Compound, Space group, Method, Remark, Result
NbGeO4, I-4, GGA-PBEsol, -, unit cell volume 273.3 Å³; number of atoms in the cell 12
Co5AsO8, R-3m, r2SCAN+U, -, "volume of the unit cell (hexagonal axes, Z = 3) 438.9 Å³"
intermetallic Pd4Zn2CdSn, P4/mmm, r²SCAN, -, unit cell volume (8 atoms) 125.9 Å³
Ga4PAs3, I-42m, LDA, -, unit cell volume (16 atoms) 347.7 Å³
scandium titanium phosphide (ScTiP), P4/nmm, r²SCAN, -, unit-cell volume 99.78 Å³; number of atoms in the cell 6
intermetallic Ba2NiZn, R3m, r²SCAN, -, "cell volume (hexagonal axes, 12 atoms) 429.8 Å³"
cobalt nickel silicide (CoNiSi), Pnma, r²SCAN, -, cell volume V (12 atoms) 126.0 Å³
GeNbCSn, Pmm2, MACE-MPA-0 (machine-learned potential), doubtful: it relaxed to a cell whose proportions differ from the given one's by over 8%, conventional cell volume (4 atoms) 79.59 Å³; volume per atom 19.90 Å³
NiAs-type BaO, -, SevenNet-0+D3(BJ) (machine-learned potential), -, conventional cell volume (4 atoms) 84.67 Å³; volume per atom 21.17 Å³
Zn7MgCu16Ge8S32, P-42m, r2SCANh, -, cell volume V 1191 Å³; number of atoms in the cell 64
potassium thulium uranium sulfide (K3Tm3US8), R-3m, r2SCAN+rVV10, -, "conventional cell volume (hexagonal axes, 45 atoms) 1193 Å³; volume per atom 26.51 Å³"
wurtzite GaAs, P63mc, HSE, -, cell volume (Z = 2) 91.74 Å³
YGaN2, P3m1, MACE-MPA-0 (machine-learned potential), -, cell volume (4 atoms) 61.36 Å³
Y3Mg3Ir2Pt, P-62m, r²SCAN, -, unit cell volume (Z = 1) 185.9 Å³
tetragonal KO2, I4/mmm, r²SCAN, -, unit cell volume (6 atoms) 102.1 Å³; volume per atom 17.01 Å³
calcium lanthanum niobium oxide (Ca2LaNbO6), R3, mBEEF, -, unit cell volume (hexagonal axes) 439.5 Å³; number of formula units Z 3
sodium bismuth antimonide (Na6BiSb), P-6m2, GGA-PBE, -, volume of the unit cell 245.9 Å³; number of formula units Z 1
α-Sn, -, r²SCAN, -, cell volume V (8 atoms) 283.4 Å³
indium gallium aluminum antimonide (InGaAlSb3), P3m1, GGA-PBE, -, cell volume 192.3 Å³; number of formula units Z 1
potassium tantalum oxide (KTaO3), Pm-3m, GGA-PBEsol, -, cell volume (5 atoms) 63.30 Å³
Y3InS, Cmcm, r²SCAN, -, unit cell volume (Z = 4) 529.0 Å³
Pt4GeSi, P4mm, GGA-PBEsol, -, unit cell volume 91.40 Å³; number of atoms in the cell 6; volume per atom 15.23 Å³
intermetallic AcHgIn, P63mc, r2SCAN+rVV10, -, cell volume V (6 atoms) 177.9 Å³; volume per atom 29.65 Å³
intermetallic ScZr2Zn3, P4/mmm, PET-MAD-S 1.6 (machine-learned potential), -, unit cell volume (Z = 1) 110.5 Å³